Calculated properties

Calculations on potassium arsenide (K3As) in P6_3/mmc, No. 194 with r2SCAN+rVV10 yield a valence-band separation Ev1 − Ev2 of 0.00 eV.